Calculated properties

Q: What does GFN1-xTB (tight binding) give for ordered AlP₀.₂₅As₀.₇₅ in I4̄2m, #121?
A: The elastic stiffness constant C44 is 41.80 GPa, the Poisson's ratio (Voigt–Reuss–Hill average) is 0.305, the theoretical Vickers hardness (H_v, empirical model) is 4.637 GPa, the aggregate compressional wave velocity V_P is 5.586 km s⁻¹, the v_t (polycrystal) is 2.961 km s⁻¹ and the Debye temperature derived from elastic moduli is 354.0 K.

Task: estimate the WC result for lonsdaleite Si.
Answer: elastic stiffness constant C44 45.83 GPa, Poisson's ratio (Voigt–Reuss–Hill average) 0.234, aggregate compressional wave velocity V_P 8.618 km s⁻¹, v_t (polycrystal) 5.082 km s⁻¹ and Debye temperature derived from elastic moduli 613.8 K
As measured, Si (Fd-3m) has a Poisson's ratio of 0.27 (298 K), a longitudinal speed of sound of 8.97 km/s, a transverse speed of sound of 5.5 km/s and a Debye temperature of 640 K.